Computed values

r²SCAN predicts that PbZr2Y (Cmcm, no. 63) has a nearest neighbours (Zr–Zr) of 3.12 Å and a nearest neighbours (Y–Pb) of 3.18 Å.
r2SCAN+rVV10 predicts that MoZnPoO6 (P2_12_12, no. 18) has a nearest neighbours (Mo–O) of 1.73 Å, a nearest neighbours (Zn–O) of 2.01 Å and a nearest neighbours (Po–O) of 2.03 Å.
r2SCAN+rVV10 gives MgK2Cl4 (I4/mmm, no. 139) a nearest neighbours (Mg–Cl) of 2.45 Å and a nearest neighbours (K–Cl) of 3.06 Å.
r2SCAN+rVV10 gives K2CaCdSb2 (P-4m2) a nearest neighbours (Ca–Sb) of 3.05 Å, a nearest neighbours (Cd–Sb) of 3.05 Å and a nearest neighbours (K–Sb) of 3.60 Å.
r²SCAN predicts that SnGaAu4Sb2 (I4/mmm, no. 139) has a nearest neighbours (Au–Ga) of 2.68 Å, a nearest neighbours (Au–Sb) of 2.81 Å and a nearest neighbours (Au–Sn) of 2.81 Å.
r²SCAN gives RuScLaSi2 (I-4m2, no. 119) a nearest neighbours (Si–Si) of 2.46 Å, a nearest neighbours (Ru–Si) of 2.62 Å, a nearest neighbours (Sc–Si) of 2.62 Å and a nearest neighbours (La–Si) of 3.18 Å.
r²SCAN predicts that Nb6ScKCl18 (R3, no. 146) has a nearest neighbours (Nb–Cl) of 2.44 Å, a nearest neighbours (Sc–Cl) of 2.49 Å and a nearest neighbours (K–Cl) of 3.43 Å.
r2SCAN+rVV10 predicts that Ga2Te2BrCl (Cm) has a nearest neighbours (Ga–Cl) of 2.16 Å, a nearest neighbours (Ga–Br) of 2.30 Å and a nearest neighbours (Ga–Te) of 2.64 Å.
r2SCAN+rVV10 gives Rb4N2Br3 (C2/c, no. 15) a nearest neighbours (N–N) of 1.17 Å, a nearest neighbours (Rb–N) of 2.92 Å and a nearest neighbours (Rb–Br) of 3.31 Å.
r²SCAN gives Pd6Mg5As (Cmmm, no. 65) a nearest neighbours (Pd–As) of 2.67 Å and a nearest neighbours (Mg–Pd) of 2.71 Å.
r²SCAN predicts that Al4AuPt3Sr2 (P-4m2, no. 115) has a nearest neighbours (Pt–Al) of 2.53 Å, a nearest neighbours (Au–Al) of 2.56 Å and a nearest neighbours (Sr–Pt) of 3.35 Å.
r²SCAN predicts that KNpO2(NO3)3 (C2/c) has a nearest neighbours (N–O) of 1.21 Å, a nearest neighbours (Np–O) of 1.75 Å and a nearest neighbours (K–O) of 2.82 Å.
r2SCAN+rVV10 gives TlCsAsH (P3m1, no. 156) a nearest neighbours (As–H) of 1.55 Å, a nearest neighbours (Cs–H) of 2.90 Å and a nearest neighbours (Tl–As) of 3.00 Å.
r²SCAN gives Al5Mg7Ca (Imm2, no. 44) a nearest neighbours (Al–Al) of 2.78 Å, a nearest neighbours (Mg–Al) of 2.86 Å, a nearest neighbours (Mg–Mg) of 2.94 Å and a nearest neighbours (Ca–Mg) of 3.43 Å.
r2SCAN+rVV10 predicts that CePbRb2S4 (P2/m, no. 10) has a nearest neighbours (Ce–S) of 2.70 Å, a nearest neighbours (Pb–S) of 2.95 Å and a nearest neighbours (Rb–S) of 3.24 Å.
r²SCAN predicts that Ru5Ca2B4 (Fmmm, no. 69) has a nearest neighbours (Ru–B) of 2.09 Å and a nearest neighbours (Ca–B) of 2.96 Å.
r2SCAN+rVV10 predicts that Sr4SiP4 (P4_2/nmc, no. 137) has a nearest neighbours (Si–P) of 2.29 Å and a nearest neighbours (Sr–P) of 3.10 Å.
r2SCAN+rVV10 predicts that C26H20B2Cl2N4O4 (P-1, no. 2) has a nearest neighbours (H–O) of 0.98 Å, a nearest neighbours (C–H) of 1.08 Å, a nearest neighbours (C–N) of 1.33 Å, a nearest neighbours (B–O) of 1.36 Å, a nearest neighbours (C–C) of 1.36 Å and a nearest neighbours (C–Cl) of 1.75 Å.
r2SCAN+rVV10 predicts that CHO (P-1, no. 2) has a nearest neighbours (H–O) of 0.97 Å, a nearest neighbours (C–H) of 1.08 Å, a nearest neighbours (C–O) of 1.23 Å and a nearest neighbours (C–C) of 1.39 Å.
r²SCAN predicts that Al2ZnPt3 (P4/mmm, no. 123) has a nearest neighbours (Pt–Al) of 2.61 Å and a nearest neighbours (Pt–Zn) of 2.74 Å.
r²SCAN predicts that NpPa2O7 (R-3m, no. 166) has a nearest neighbours (Pa–O) of 2.09 Å and a nearest neighbours (Np–O) of 2.30 Å.
r2SCAN+rVV10 gives BaCu3Te3 (P63/m) a nearest neighbours (Cu–Te) of 2.60 Å and a nearest neighbours (Ba–Cu) of 3.46 Å.
r²SCAN predicts that LaNb2Fe9 (R-3m) has a nearest neighbours (Fe–Fe) of 2.40 Å, a nearest neighbours (Nb–Fe) of 2.82 Å and a nearest neighbours (La–Fe) of 2.89 Å.
r²SCAN gives Zr7P4 (C2/m, no. 12) a nearest neighbours (Zr–P) of 2.59 Å.
r²SCAN predicts that Nb3La2Si4 (P2_1/c, no. 14) has a nearest neighbours (Si–Si) of 2.56 Å, a nearest neighbours (Nb–Si) of 2.60 Å and a nearest neighbours (La–Si) of 2.94 Å.
r²SCAN gives AuPd2V (Cmcm, no. 63) a nearest neighbours (V–Pd) of 2.73 Å and a nearest neighbours (Pd–Au) of 2.74 Å.
r²SCAN predicts that Au2Er7Te2 (C2/m, no. 12) has a nearest neighbours (Er–Au) of 2.89 Å and a nearest neighbours (Er–Te) of 3.05 Å.
r²SCAN predicts that Ga4Ir3Co (I4/mmm, no. 139) has a nearest neighbours (Co–Ga) of 2.57 Å and a nearest neighbours (Ir–Ga) of 2.57 Å.
r2SCAN+rVV10 predicts that K3Np3HfS8 (R-3m) has a nearest neighbours (Hf–S) of 2.58 Å, a nearest neighbours (Np–S) of 2.79 Å and a nearest neighbours (K–S) of 3.17 Å.
r²SCAN predicts that Pt5Sr2Ge4 (Fmmm, no. 69) has a nearest neighbours (Pt–Ge) of 2.52 Å and a nearest neighbours (Sr–Ge) of 3.27 Å.
r²SCAN predicts that Zr6PtGa (Pm-3) has a nearest neighbours (Zr–Zr) of 2.69 Å, a nearest neighbours (Zr–Pt) of 3.04 Å and a nearest neighbours (Zr–Ga) of 3.06 Å.
r2SCAN+rVV10 gives Bi5Pt3Te (P2/m, no. 10) a nearest neighbours (Pt–Te) of 2.68 Å and a nearest neighbours (Pt–Bi) of 2.75 Å.